Simulation summary

r2SCAN gives the (11-23) surface of huntite-type YGa3(BO3)4 (R32) (ending in O over 2 O and B, from the bulk band edges) a surface electron affinity (EA) of 1.9 eV.

HSE06 gives a (100) slab of rhodonite (CaMn4Si5O15) (MnO termination above O, from the bulk band edges) a surface electron affinity (EA) of 2.1 eV.

r2SCAN+rVV10 gives the (11-20) surface of Te2Se (P63mc) (ending in Te2Se over Te2Se, from the bulk band edges) a surface electron affinity (EA) of 4.6 eV.

r2SCAN gives Ag2GeS3(010) (Cc) (S termination above GeS, from the bulk band edges) a surface electron affinity (EA) of 4.8 eV.

HISS gives a sheet of YClBr2 (C2/m) (2 layers) a surface electron affinity (EA) of 3.0 eV.

r2SCAN predicts that the (001) surface of HfTiO4 (I-4m2) (ending in O over Hf, from the bulk band edges) has a surface electron affinity (EA) of 4.2 eV.

HSE06 gives Sr2Ag(AsO4)2(310) (C2/m) (2 O termination above O, from the bulk band edges) a surface electron affinity (EA) of 5.1 eV.

HISS gives the (101) surface of MnFe2F8 (I-42m) (8.7 Å film) (remark: not the ground state; doubtful: this k-mesh is coarse for a metal) a surface electron affinity (EA) of 6.5 eV.

HSE06 gives Ca2HfO4(111) (Pbam) (2 O termination above CaO, from the bulk band edges) a surface electron affinity (EA) of 0.5 eV.

r2SCAN+rVV10+SOC predicts that the (001) surface of SrPb2F6 (Immm) (12.4 Å film) has a surface electron affinity (EA) of 2.3 eV.

r2SCAN predicts that the (102) surface of BaBi2Nb2O9 (I4/mmm) (ending in NbO3 over Bi, from the bulk band edges) has a surface electron affinity (EA) of 2.7 eV.

r2SCAN gives the (110) surface of Na2LiBe2F7 (P-421m) (ending in Na over 2 F, from the bulk band edges) a surface electron affinity (EA) of 0.8 eV.

r2SCAN+rVV10 predicts that AsS2(-111) (P-1) (AsS termination above S, from the bulk band edges) has a surface electron affinity (EA) of 3.9 eV.

HSE06 predicts that a (11-20) film of Y2PtAs2 (about 8 Å thick (on the ordered crystal's own axes), with Ni for the outermost Pt) has an electron affinity (EA) of 3.3 eV.

r2SCAN predicts that Ba4CaTe5(11-20) (R-3m) (9.6 Å thick film) has a surface electron affinity (EA) of 2.3 eV.

HSE06 predicts that wurtzite-derived BeSiN2(110) (BeN termination above BeN and SiN, from the bulk band edges) has a surface electron affinity (EA) of 1.8 eV.

HSE06 gives the (10-10) surface of Mg2Mo3O8 (P63mc) (ending in 2 O over Mg2O2, from the bulk band edges) a surface electron affinity (EA) of 3.9 eV.

HSE06 predicts that Mn3Fe4V6O24(01-1) (P-1) (O termination above a half layer of Mn2O2 and VO2, from the bulk band edges) has a surface electron affinity (EA) of 4.9 eV.

HSE06 predicts that AgZnPS4(100) (I-4) (14.2 Å thick film) has a surface electron affinity (EA) of 3.2 eV.

HSE06 gives Sr2CoF6(001) (P21/c) (F termination above Co, from the bulk band edges) a surface electron affinity (EA) of 2.2 eV.

r2SCAN predicts that a 2D sheet of WTe2 has an electron affinity (EA) of 3.7 eV.

r2SCAN+rVV10 predicts that Bi2SeS2(0001) (R-3m) (S termination above Bi, from the bulk band edges) has a surface electron affinity (EA) of 5.3 eV.

r2SCAN+rVV10 predicts that KB5O7(OH)2·H2O(100) (P21/c) (H termination above O2H, from the bulk band edges) has a surface electron affinity (EA) of 0.5 eV.

HSE06 gives the (110) surface of Cs2Ge2Se5 (C2/c) (ending in Se over Cs, from the bulk band edges) a surface electron affinity (EA) of 2.8 eV.